{"compound": "cubic strontium nickel tungstate", "method": "PET-OMat-S (machine-learned potential)", "unit-cell volume (40 atoms) [Å³]": 512.9}
{"compound": "Pt₉Y₂La", "space_group": "R3̄m", "method": "r2SCAN", "unit-cell volume (hexagonal axes) [Å³]": 670.3, "number of formula units Z": 3, "volume per atom [Å³]": 18.62}
{"compound": "Sn₄Cu₃MgSr₂", "space_group": "P4̄m2", "method": "r2SCAN", "unit-cell volume (Z = 1) [Å³]": 233.0}
{"compound": "HfSiC2", "space_group": "R3m", "method": "PET-OMAD-S (machine-learned potential)", "unit-cell volume (hexagonal axes) [Å³]": 156.4, "number of formula units Z": 3, "volume per atom [Å³]": 13.04}